Lu2RhIr (Fm-3m) / LDA / magnetic moment: 0.00 μB per formula unit
B₁₂C₅MoNb₃Ti₇ (R3m) / r²SCAN / magnetic moment: 0.00 μB per formula unit
monoclinic CoLi₂O₈S₂ / r2SCAN+U / magnetic moment: 0.00 μB per formula unit
LaLuV2O6 (P21) / r2SCAN+U / magnetic moment: 0.00 μB per formula unit
K₂Pt₈Zn (R3̄m) / r²SCAN / magnetic moment: 0.00 μB per formula unit
scandium oxybromide (C2/m) / r2SCAN+D4 / magnetic moment: 0.00 μB per formula unit
Ca₃P₄Si₂ (P2₁/c) / r²SCAN / magnetic moment: 0.00 μB per formula unit
Ba₄Cd₂₁Te₅ (P321) / r2SCAN+rVV10 / magnetic moment: 0.00 μB per formula unit
K3SbS3 (P63) / PBE / magnetic moment: 0.00 μB per formula unit
AgBaIn₄ (Cmcm) / r²SCAN / magnetic moment: 0.00 μB per formula unit
MnFeRhGe (F-43m) / PBEsol+SOC (remark: another spin order may be lower) / magnetic moment: 4.04 μB per formula unit
AlCNb₂ (R3̄m) / r2SCAN+rVV10 / magnetic moment: 0.00 μB per formula unit
NiPd5 (P-6m2) / r²SCAN (remark: the magnetic order is undecided) / magnetic moment: 2.80 μB per formula unit
GaO₉V₃ (C2/c) / r²SCAN / magnetic moment: 0.00 μB per formula unit
Ag₆Au₅ (C2/m) / r2SCAN+rVV10 / magnetic moment: 0.00 μB per formula unit
Y16Al15VO48 (P-1) / r2SCAN0 (remark: the magnetic order is undecided) / magnetic moment: 2.00 μB per formula unit